Computed values

Crystal & Symmetry & Theory & Swelling with the Li, against the emptied crystal [%] & Mean voltage for removing all the Li [V] & Mean binding energy of the Li [eV per atom] & Energy above rivals with all the Li removed [meV per atom] & Energy above rivals once emptied of Li [meV per atom] \\
\hline
LiV(PO4)F & P-1 & r²SCAN+U & 7.6 & 3.82 & 3.82 & -3 & -3 \\